| crystal | symmetry | theory | superconducting temperature at other mu star without 4f moments (0.10) [K] | superconducting temperature at other mu star without 4f moments (0.16) [K] |
|---|---|---|---|---|
| Ho5S7 | C2/m | r2SCAN meta-GGA | 0.00 | 0.00 |